First-principles data

r²SCAN+rVV10 predicts that Cs2TeI2Cl4 in I4/mmm, tetragonal has an electron effective mass in the ab plane of 0.89 m₀ and an electron effective mass along [001] of 0.18 m₀.